| Compound | Space group | Functional | Unit cell volume [Å³] | Number of atoms in the cell |
|---|---|---|---|---|
| dysprosium oxysulfide (Dy2O2S) | P-3m1 | DFT-r2SCAN | 81.70 | 5 |